DFT results

With r2SCAN+D3(BJ), we obtain for C₁₂H₈AgN₅S₃ (C2, #5) a cell volume (58 atoms) of 730.4 Å³.
With r2SCAN+rVV10, we obtain for InGaSe₃ (P6₁, #169) a volume of the conventional unit cell of 796.2 Å³ and a number of atoms in the cell of 30.